Calculated properties

Within PBEsol+DMFT, Pt2PdNi3 [P2/m] is found to have a Sommerfeld coefficient of 44.856 mJ/(mol K²).

Nb2B [R-3m] was studied in PBEsol+DMFT, where its Sommerfeld coefficient equals 9.099 mJ/(mol K²).

Within DFT (r2SCAN), SrRhRuO6 [P312] is found to have a phonon entropy at 50 K of 15.3 J/(mol K), a phonon entropy at 100 K of 49.5 J/(mol K), a phonon entropy at 200 K of 119.7 J/(mol K), a phonon entropy at 298 K of 181.8 J/(mol K), a phonon entropy at 600 K of 315.9 J/(mol K) and a phonon entropy at 1000 K of 425.7 J/(mol K).

Within r2SCAN+U, Mn12O5F19 [P1] is found to have an energy above hull (E_hull) of 56 meV atom⁻¹, a Fermi-level density of states of 0.13 per eV per atom, a Sommerfeld parameter γ from the bare DOS at EF of 10.8 mJ/(mol K²) and a mass density of 4.21 g cm⁻³.

GaAl2SbAs2 [Imm2] was studied in DFT (r2SCAN), where its lowest optical phonon frequency at Γ (imaginary shown as negative) equals 77.64 cm-1, its mean coefficient of linear thermal expansion at T = 300 K equals 5.063 ppm/K, its Grüneisen parameter at 300 K equals 0.680, its heat capacity at constant pressure (300 K) equals 136.20 J/(mol K) and its entropy at 298.15 K equals 181.98 J/(mol K).

Within DFT (r2SCAN), Y2Pd4AlSn3 [P-4m2] is found to have an energy above hull (E_hull) of 90 meV atom⁻¹, an atomization energy per atom of 4.59 eV/atom, a Fermi-level density of states of 0.47 per eV per atom, a Sommerfeld parameter γ from the bare DOS at EF of 11.0 mJ/(mol K²), a mass density of 7.89 g cm⁻³ and a formation energy per atom including spin-orbit coupling of -0.786 eV/atom.

Within DFT (r2SCAN), Cd2Ge2AsP3 [C2] is found to have an isochoric molar heat capacity at 50 K of 56.0 J/(mol K), an isochoric molar heat capacity at 100 K of 108.0 J/(mol K), an isochoric molar heat capacity at 200 K of 161.6 J/(mol K), an isochoric molar heat capacity at 298 K of 180.8 J/(mol K), an isochoric molar heat capacity at 600 K of 194.4 J/(mol K) and an isochoric molar heat capacity at 1000 K of 197.6 J/(mol K).

Experimentally, Fe3Al (Fm-3m) has a density of 6.648 g/cm³ (X-ray). Within DFT (r2SCAN), Fe3Al [Pm-3n] is found to have an energy above hull (E_hull) of 81 meV atom⁻¹, an atomization energy per atom of 4.50 eV/atom, a Fermi-level density of states of 0.50 per eV per atom, a Sommerfeld parameter γ from the bare DOS at EF of 4.76 mJ/(mol K²) and a mass density of 6.57 g cm⁻³.